Simulation summary

FePt12Al3 (P4/mmm) was studied in r2SCAN meta-GGA, where its highest spin moment in any atom-centred sphere equals 3.62 μB.